DFT results

orthorhombic NiLa2N (Cmcm, orthorhombic) by DFT-r2SCAN -> volume of the unit cell (16 atoms) 327.4 Å³, volume per atom 20.46 Å³
orthorhombic AlWV (Cmcm, orthorhombic) by PET-OMat-S (machine-learned potential) -> volume of the unit cell (12 atoms) 177.7 Å³, volume per atom 14.81 Å³
Ba8Sn3GeP8 (P1) by DFT-PBEsol -> volume of the unit cell 605.1 Å³, number of formula units Z 1
tetragonal Ru2YAs2 (I4/mmm, tetragonal) by DFT-r2SCAN -> volume of the unit cell 174.6 Å³, number of formula units Z 2
Cd2ZnBeTe4 (I-42m) by DFT-r2SCAN -> volume of the unit cell (16 atoms) 480.6 Å³
Na2LiNbO4 (P21) by DFT-r2SCAN -> volume of the unit cell (Z = 2) 227.0 Å³
tetragonal HfAgCuMgTe4 (I-4, tetragonal) by r2SCAN+D3(BJ) -> volume of the unit cell (Z = 2) 496.0 Å³
tetragonal Al2Ir2FeMnTi2 (P-4m2, tetragonal) by DFT-PBEsol -> volume of the unit cell 104.8 Å³, number of formula units Z 1
tetragonal HgCu2Sc3 (P4/mmm, tetragonal) by SG4 -> volume of the unit cell 108.5 Å³, number of atoms in the cell 6, volume per atom 18.09 Å³
MnTi3N4 (P4/mmm) by DFT-r2SCAN -> volume of the unit cell (8 atoms) 75.76 Å³, volume per atom 9.470 Å³
cubic TiScSr2O6 (Fm-3m, cubic) by OFR2 -> volume of the unit cell (40 atoms) 509.5 Å³
hexagonal SnKSb (P63mc, hexagonal) by DFT-r2SCAN -> volume of the unit cell (Z = 2) 220.9 Å³, volume per atom 36.81 Å³